{"formula": "triclinic V₄O₇", "sg": "P1̄", "case": "neutral vanadium-site vacancy (v_V), Wyckoff 2i, x = 0.19, y = 0.1, z = 0.26, vanadium-rich growth", "xc": "r²SCAN+U", "formation energy [eV]": 4.15}
{"formula": "Y4SiSeS2", "sg": "P2/m", "case": "neutral S vacancy (site 1 of 2), 32-atom cell, from the pure elements", "xc": "r²SCAN-L", "remark": "doubtful: it includes the strain energy of another functional's geometry", "formation energy [eV]": 4.83}